Calculated properties

## SrCuSb (P6_3/mmc)
HSE06 results
computed smallest direct band-gap energy Eg,dir: 0.99 eV
bandgap calculated with spin–orbit coupling (SOC): 0.22 eV
computed Eg^dir (with SOC): 0.81 eV

## KNaHfF6 (P-31c)
r²SCAN results
conduction-band effective mass: 0.64 m₀